Computed values

CsCaAl6Ge2 (space group P4/mmm, #123) by DFT-PBE -> total spin moment per formula unit 0.00 μB
BaEuZr2O6 (space group P4/mmm, #123) by DFT-PBEsol -> total spin moment per formula unit 6.99 μB